Q: What does r2SCAN+rVV10 give for rhombohedral Ba₂Cu₂Ga (R3̄m)?
A: The unit cell volume (hexagonal axes) is 448.2 Å³, the number of formula units Z is 3 and the volume per atom is 29.88 Å³.

Q: What does r²SCAN give for rhombohedral YSc₂AlN₄ (R3̄m)?
A: The volume of the conventional unit cell (hexagonal axes) is 273.4 Å³ and the number of formula units Z is 3.

Q: What does GGA-PBEsol give for MgScPt (P21/m)?
A: The conventional cell volume (6 atoms) is 109.6 Å³.

Task: estimate the r²SCAN result for NaTl3Lu2Mn2Sc2S10 (P3m1).
Answer: cell volume (Z = 1) 459.0 Å³